{"formula": "BaMg₂ZnIn", "sg": "I4mm, No. 107", "xc": "r2SCAN", "volume per atom [A^3/atom]": 28.0}